Compound & Space group & Theory & Calculated direct band gap deformation potential ∂Eg,dir/∂ln V [eV] & Inverse volume compressibility [GPa] \\
\hline
zinc thioaluminate (ZnAl2S4) & I-42m & r2SCAN & 2.29 & 53.0 \\